Task: estimate the r2SCAN result for ScHf3N4 in Pm-3m.
Answer: states at the Fermi level 0.26 per eV per atom

Task: estimate the r²SCAN + spin-orbit coupling result for electrons in Ba2ZnGe2O7 in P-421m.
Answer: Seebeck coefficient at 900 K (doping 1e+18 per cm³) -518 μV/K, Seebeck coefficient at 900 K (doping 1e+19 per cm³) -322 μV/K and Seebeck coefficient at 900 K (doping 1e+20 per cm³) -144 μV/K

Q: What does r²SCAN+D3(BJ)-ATM give for Cs2ScLuS4 in P-3m1?
A: The lowest optical phonon at the zone centre (negative if imaginary) is 44.00 cm⁻¹, the mean electronic relative permittivity is 5.059, the long-wavelength refractive index (mean over directions) is 2.249 and the birefringence (extraordinary less ordinary index) is -0.158.

Q: What does r²SCAN+rVV10 give for NbVSe₄ in P2/m?
A: The log moment slope with log volume is 0.44 and the hydrostatic bulk modulus is 32.8 GPa.

Task: estimate the r²SCAN+rVV10 result for Ag₂CdSiTe₄ in I-42m.
Answer: elastic constant (C11) 59.9 GPa, elastic constant (C12) 42.1 GPa, elastic constant (C13) 41.9 GPa, elastic constant (C33) 59.0 GPa, elastic constant (C44) 18.3 GPa and elastic constant (C66) 20.0 GPa

Task: estimate the r2SCAN result for the (010) surface of BaAgCrTe₃ in P2₁/m (8.5-Å-thick slab).
Answer: work function 4.11 eV

Task: estimate the r2SCAN result for ZrRuIrSn in I-4m2.
Answer: states at the Fermi level 0.25 per eV per atom

Q: What does Stillinger-Weber (force field) give for Zn4TeSSe2 in I-4 (1 + 1 superlattice)?
A: The bulk modulus is 76 GPa.

Q: What does HSE06 give for Pb3V2O8 in R-3m?
A: The calculated band gap is 4.31 eV.

Q: What does r²SCAN+U give for InMoF₆ in R-3?
A: The energy above hull is 2 meV/atom and the density is 4.68 g/cm³.

Q: What does r²SCAN with HSE06 band edges give for N_O in 2H-copper indium oxide (Δμ at the growth limit of lowest defect ΔH_f) (remark: further charges may be stable)?
A: The formation energy with Fermi level at valence band top (charge 0) is 3.76 eV and the formation energy with Fermi level at valence band top (charge -1) is 4.40 eV.

Q: What does r2SCAN give for Nb3Ga2 in P4/mbm?
A: The highest phonon frequency is 318 cm-1, the mean phonon frequency is 195 cm-1, the Debye temperature of the mean phonon frequency is 373 K, the widest phonon gap is 10 cm-1, the zero point energy is 36.2 meV/atom and the isochoric specific heat at 298 K is 0.276 J/(g K).